1. MoNiSi2 [P4/nmm]: LDA DOS near E_F (about ±0.2 eV) 0.228 states/eV per atom
2. Co2PtSi2Ti [P-4m2]: OFR2 DOS near E_F (about ±0.2 eV) 1.023 states/eV per atom